Simulation summary

We ran an independent-particle absorption spectrum (r2SCAN, shifted to HSE06's gap) on RbInClF3 (Cmcm, orthorhombic) and found that its optical birefringence at 589 nm is 0.099, its real part of the complex refractive index at 589 nm is 1.54 and its theoretical absorption onset relative to the band gap is 0.42 eV.